Simulation summary

| compound | system | functional | remark | standard deviation over sites of the 0/-1 transition level above the valence band edge [eV] | standard deviation over sites of the -1/-2 transition level above the valence band edge [eV] | standard deviation over sites of the 0/-2 transition level above the valence band edge [eV] |
|---|---|---|---|---|---|---|
| amorphous InGaZnO4 | Tl on Ga's site | HSE06 hybrid DFT | this method failed its lab check; a learned potential made the glass; often metastable | 0.38 | 0.35 | 0.28 |